Calculated properties

tetragonal MgCdGeCl6 in P4_2nm by r²SCAN+rVV10 => atomic volume 24.2 Å^3/atom
rhombohedral MgBeZn2S4 in R3m by HSE12 => calculated band gap 4.32 eV
3R-LaCuO2 by r2SCAN => calculated band gap 2.73 eV
cubic WNi3 in Pm-3n by HSE06 => lowest q = 0 optical phonon frequency ν_opt (minus sign if imaginary) 112.5 cm^-1